{"compound": "Ca3TaO6", "space_group": "C2/m, no. 12", "system": "(100) biaxial strain, ε = +1.5%", "method": "r2SCAN meta-GGA", "volume [Å³/atom]": 13.9}